First-principles data

1. orthorhombic titanium oxybromide (Pmmn, orthorhombic): r2SCAN+U+rVV10 and HSE06 static dielectric constant 11.2
2. rhombohedral Lu2BiPO6 (R3m, rhombohedral): r2SCAN static dielectric constant 8.9